Compound	Symmetry	Functional	Result
In4S5Te	C2/m	MACE-MPA-0 (machine-learned potential)	volume of the conventional unit cell 509.9 Å³; number of formula units Z 2
niobium monoboride (NbB)	I4$_1$/amd	DFT-PBEsol	volume of the conventional unit cell (Z = 8) 179.6 Å³; volume per atom 11.22 Å³
Cu$_4$Cl$_2$IBr	I$\bar{4}$	DFT (LDA)	volume of the conventional unit cell 332.3 Å³; number of formula units Z 2; volume per atom 20.77 Å³
Cu$_3$CdTi$_4$O$_{12}$	Im$\bar{3}$	HSEsol	volume of the conventional unit cell 391.2 Å³; number of formula units Z 2
PbZnSSe	R3m	rev-vdW-DF2	volume of the conventional unit cell (hexagonal axes, 12 atoms) 333.7 Å³; volume per atom 27.81 Å³
ThIn	I4$_1$/amd	DFT-r2SCAN	volume of the conventional unit cell (Z = 8) 485.0 Å³; volume per atom 30.31 Å³
Ga2SbAs	Pmm2	MACE-MPA-0 (machine-learned potential)	volume of the conventional unit cell 320.0 Å³; number of formula units Z 3; volume per atom 26.67 Å³
WIn$_2$B$_2$	Imm2	PET-OMat-S (machine-learned potential)	volume of the conventional unit cell 161.7 Å³; number of atoms in the cell 10